First-principles data

compound & symmetry & system & theory & remark & result \\
\hline
FeVP$_{2}$O$_{8}$F$_{2}$ & P$\bar{1}$, No. 2 & neutral point defect v$_{F}$, 28-atom cell & SCAN+rVV10 & - & cell spin magnetic moment 11 μ_B; largest local magnetic moment (spin contribution) 4.210 μ_B \\
Bi$_{16}$AuSc$_{15}$S$_{48}$ & R3, No. 146 & - & DFT-r2SCAN & - & largest local moment 0.52 μ_B; magnetic polarization J 0.00 T; energy change from FM to the most stable non-FM ordering -1 meV per magnetic atom \\
MgGa$_{2}$Te$_{2}$Se$_{2}$ & P1, No. 1 & - & r²SCAN+rVV10 and r²SCAN & signs depend on the cell's orientation & piezoelectric strain constant d11 1.6 pC/N; piezoelectric strain constant d12 -1.1 pC/N; piezoelectric strain constant d13 0.0 pC/N; piezoelectric strain constant d14 -3.0 pC/N; piezoelectric strain constant d15 0.3 pC/N; piezoelectric strain constant d16 0.7 pC/N \\
ZrSe2 & P63mc & electrons & HSE06 + spin-orbit coupling & - & maximum S²σ/τ at 300 K 43 ×10¹⁰ W/(m K² s); maximum S²σ/τ at 600 K 83 ×10¹⁰ W/(m K² s); maximum S²σ/τ at 900 K 120 ×10¹⁰ W/(m K² s) \\